Simulation summary

compound, symmetry, method, cell volume V [Å³], number of atoms in the cell, volume per atom [Å³]
tetragonal Co-Zn-Ga compound Co9ZnGa2, P4/mmm, CHGNet 0.3.0 (machine-learned potential), 137.1, 12, 11.43